First-principles data

alpha-silicon nitride (P31c, trigonal), arsenic dopant on a nitrogen site (As_N), 6c site (0.0, 0.69, 0.04) by r²SCAN with HSE06 band edges (remark: further charges may be stable) → transition level above valence band (+4/+2) 0.06 eV, transition level below conduction band (+4/+2) 6.08 eV, transition level above valence band (+2/+1) 0.89 eV, transition level below conduction band (+2/+1) 5.25 eV, transition level above valence band (+1/0) 1.35 eV, transition level below conduction band (+1/0) 4.79 eV